According to r2SCAN+U, Cu2HgO4 [I41/a] has a cell volume V (Z = 4) of 310.2 Å³.
At the PET-OMat-S (machine-learned potential) level, Ag1 Cu3 Zn4 [P4/mmm] shows a conventional cell volume of 110.2 Å³, a number of atoms in the cell of 8 and a volume per atom of 13.78 Å³.